Simulation summary

Within r2SCAN meta-GGA, ScGaAlN3 in P3m1, no. 156 (+0.5% uniaxial strain along [1-100]) is found to have an energy relative to the unstrained structure of 0.267 meV/atom and a uniaxial tensile stress (negative in compression) of 1.921 GPa.
Within r2SCAN meta-GGA, Se replacing N (Se_{N}) (site 2 of 2) in hexagonal ditantalum nitride in P-31m, no. 162 (1 in 9) is found to have a mean density of states in a window of roughly ±0.4 eV centred on EF of 0.401 states/eV per atom.
ZrTi2Si in Cmcm, no. 63 was studied in r2SCAN meta-GGA, where its distance between the nearest titanium and silicon atoms equals 2.59 angstrom and its distance between the nearest zirconium and silicon atoms equals 2.77 angstrom.
TiPd2Be in Fm-3m, no. 225 was studied in r2SCAN meta-GGA, where its modulus of rigidity (G) equals 21 GPa and its tensile modulus equals 60 GPa.
Within r2SCAN meta-GGA, aluminum monosulfide (AlS) in Imm2, no. 44 is found to have a distance between the nearest aluminum and sulfur atoms of 2.30 angstrom.
Within SCAN+rVV10, Y5Rh2Sn in Fmmm, no. 69 is found to have a mean density of states in a window of roughly ±0.4 eV centred on EF of 0.894 states/eV per atom.
Within PET-OMAD-S (machine-learned potential), B2Al3InN6 in P1, no. 1 is found to have a formation energy from the elements of -0.95 eV per atom.
C8H16LiNO in P-1, no. 2 was studied in r2SCAN+rVV10, where its average QTAIM atomic volume of Li equals 3.3 Å^3, its average QTAIM atomic volume of C equals 10.0 Å^3, its average QTAIM atomic volume of O equals 13.1 Å^3, its average QTAIM atomic volume of N equals 10.1 Å^3 and its average QTAIM atomic volume of H equals 7.1 Å^3.
Co on Nd's site in NdBi2O4I in P4/mmm (in the growth that favours it most) was studied in r2SCAN with HSE06 band edges (remark: further charges may be stable), where its defect formation energy E^f for a mid-gap Fermi level equals 2.53 eV.
Within r2SCAN meta-GGA, a neutral Pd-on-In antisite (Pd_{In}) (site 2 of 2) in Pt12PdIn3 in P4/mmm, no. 123 (32-atom cell) is found to have a mean density of states in a window of roughly ±0.4 eV centred on EF of 0.882 states/eV per atom.
In2UBr4F2 in C2/m, no. 12 was studied in r2SCAN+rVV10, where its formation energy from the elements equals -1.84 eV per atom.
Within HSE06 + SOC, YWC2 in Pnma is found to have a carrier concentration n = p in the undoped material at room temperature of 1.9e+21 cm^-3, a carrier concentration n = p in the undoped material at 600 K of 2e+21 cm^-3 and a carrier concentration n = p in the undoped material at 900 K of 2.2e+21 cm^-3.
1T-tin diselenide (temperature: 300, bands: hse06, carriers: electrons, doping: 19) was studied in perturbation theory (r2SCAN), where its ε_inf specified in the AMSET settings equals 9.2.
Within DFT (PBEsol), a neutral Bi interstitial in Cs4Ag2PBi in Amm2 (32-atom cell, from the pure elements) (remark: doubtful) is found to have a formation energy of 1.15 eV.
Ag3In2Ga5 in C2/c, no. 15 was studied in r2SCAN meta-GGA, where its silver 4d occupation number per atom equals 9.7, its EF-referenced center of mass of the occupied Ag 4d partial DOS equals -5.40 eV, its indium 5s occupation number per atom equals 1.3, its EF-referenced center of mass of the occupied In 5s partial DOS equals -4.44 eV, its indium 5p occupation number per atom equals 1.7 and its EF-referenced center of mass of the occupied In 5p partial DOS equals -3.64 eV.
a film of hexagonal YB2(11-20) on monoclinic La2Si2O7(011) was studied in r2SCAN+rVV10, where its closest atomic contact across the interface equals 2.20 angstrom and its interfacial dipole equals 1.75 eV.
Within r2SCAN+rVV10, ZrGeTe3Se in Cmc21, no. 36 is found to have an in-plane me* of 0.33 m₀, a density of states effective mass for electrons of 0.57 m₀, an electron effective density of states (Nc) at room temperature of 1.1e+19 cm^-3, an energy separation between the two lowest conduction bands of 0.00 eV, a hole effective mass mh* of 0.52 m₀ and an intralayer hole effective mass of 0.42 m₀.
Within r2SCAN meta-GGA, Mg2NiRh in P4/mmm, no. 123 is found to have a R at λ = 450 nm of 53 %, a R at λ = 550 nm of 62 %, a R at λ = 633 nm of 64 % and a R at λ = 650 nm of 64 %.
Within r2SCAN+rVV10, Y3In3ZrTe8 in R-3m, no. 166 is found to have an average on-site harmonic force constant for yttrium of 99 N/m, an average on-site harmonic force constant for indium of 28 N/m, an average on-site harmonic force constant for zirconium of 104 N/m and an average on-site harmonic force constant for tellurium of 77 N/m.
Within PET-OMat-S (machine-learned potential), LaGaWO6 in P312 is found to have a volume per atom of 13.7 Å³/atom.
SrCaSn in Pnma, no. 62 was studied in HSE06 + SOC, where its intrinsic a-axis thermopower at room temperature equals 792 μV K⁻¹, its intrinsic a-axis thermopower at 600 K equals 375 μV K⁻¹, its intrinsic a-axis thermopower at 900 K equals 200 μV K⁻¹, its undoped thermopower at room temperature with ∇T along b equals -1067 μV K⁻¹, its undoped thermopower at 600 K with ∇T along b equals -582 μV K⁻¹ and its undoped thermopower at 900 K with ∇T along b equals -414 μV K⁻¹.
Within r2SCAN meta-GGA, L12 NiAu3 in Pm-3m is found to have an intrinsic resistivity at 300 K of 5.8 μΩ·cm.
H at an interstitial site (H_{i}) in β-beryllium oxide (in the growth that favours it most) was studied in r2SCAN with HSE06 band edges, where its formation energy at the VBM for charge state +1 equals -1.38 eV, its formation energy at the VBM for charge state 0 equals 4.63 eV and its formation energy at the VBM for charge state -1 equals 9.71 eV.
Within HISS, HfZrTi2S8 in P3m1, no. 156 (-2% uniaxial strain along [11-20]) is found to have a calculated lowest direct bandgap of 1.608 eV.